{"formula": "CaTa2O6", "sg": "Pmc21", "xc": "r2SCAN meta-GGA", "formation energy per atom [eV/atom]": -3.3}
{"formula": "K2MgGeTe4", "sg": "I-42m", "xc": "DFT-LDA", "remark": "doubtful: it includes the strain energy of another functional's geometry", "formation energy per atom [eV/atom]": -0.7}
{"formula": "Ta2Ir5Rh", "sg": "Amm2", "xc": "optB88-vdW", "remark": "doubtful: it includes the strain energy of another functional's geometry", "formation energy per atom [eV/atom]": -0.7}
{"formula": "LuNi5Sn", "sg": "Pnma", "xc": "r2SCAN meta-GGA", "formation energy per atom [eV/atom]": -0.3}
{"formula": "Li10N3At", "sg": "P-6m2", "xc": "r2SCAN meta-GGA", "formation energy per atom [eV/atom]": -0.6}
{"formula": "D03 Fe3Ga", "sg": "Fm-3m", "xc": "r2SCAN meta-GGA", "formation energy per atom [eV/atom]": -0.1}
{"formula": "TlCuF5", "sg": "C2/c", "xc": "r2SCAN meta-GGA", "formation energy per atom [eV/atom]": -1.9}
{"formula": "Ti2ZrC", "sg": "P63/mmc", "xc": "HSE06 hybrid DFT", "formation energy per atom [eV/atom]": -0.5}
{"formula": "KBaAg2Te4", "sg": "I4mm", "xc": "r²SCAN+rVV10", "formation energy per atom [eV/atom]": -0.9}
{"formula": "phenakite-type lithium orthomolybdate", "xc": "r2SCAN meta-GGA", "formation energy per atom [eV/atom]": -2.3, "lab value": "formation enthalpy -363.36 kcal/mol (298 K)"}
{"formula": "LaRuIn4", "sg": "Cmcm", "xc": "r2SCAN meta-GGA", "formation energy per atom [eV/atom]": -0.4}
{"formula": "V1.5Ti0.5O3", "sg": "C2/c", "case": "random alloy", "xc": "r²SCAN+U", "formation energy per atom [eV/atom]": -2.7}
{"formula": "Ca2Ir3Ge", "sg": "R-3m", "xc": "r2SCAN meta-GGA", "formation energy per atom [eV/atom]": -0.6}
{"formula": "Mg3(AsO4)2 (trimagnesium diarsenate)", "sg": "I-4", "xc": "r2SCAN meta-GGA", "formation energy per atom [eV/atom]": -2.2, "lab value": "Mg3(AsO4)2 (phase not stated): formation enthalpy -712.6 kcal/mol (single crystal)"}
{"formula": "InSn3", "sg": "P-4m2", "xc": "r2SCAN meta-GGA", "formation energy per atom [eV/atom]": 0.1}
{"formula": "Cs3K2Sr2Ta2O8F3", "sg": "C2/m", "xc": "r2SCAN meta-GGA", "formation energy per atom [eV/atom]": -2.9}
{"formula": "CsCl-type iron rhodium", "xc": "r2SCAN meta-GGA", "formation energy per atom [eV/atom]": -0.2}
{"formula": "ZrMoN", "sg": "P4/nmm", "xc": "r2SCAN meta-GGA", "formation energy per atom [eV/atom]": -1.3}
{"formula": "Ba2ZnCdSn2", "sg": "C2/m", "xc": "MACE-MPA-0 (machine-learned potential)", "formation energy per atom [eV/atom]": -0.5}
{"formula": "NaTbP2S6", "sg": "P-1", "xc": "r2SCAN meta-GGA", "formation energy per atom [eV/atom]": -1.1}
{"formula": "NiCuSn2", "sg": "P21/m", "xc": "r2SCAN meta-GGA", "formation energy per atom [eV/atom]": 0.0}
{"formula": "Co3PtAl4", "sg": "Im-3m", "xc": "RPA@PBEsol", "remark": "doubtful: it includes the strain energy of another functional's geometry", "formation energy per atom [eV/atom]": -0.6}
{"formula": "RhPdAs", "sg": "P4/nmm", "xc": "r2SCAN meta-GGA", "formation energy per atom [eV/atom]": -0.5}
{"formula": "ordered Ni5Ga1.5Al1.5", "sg": "Pm", "xc": "r2SCAN meta-GGA", "formation energy per atom [eV/atom]": -0.5}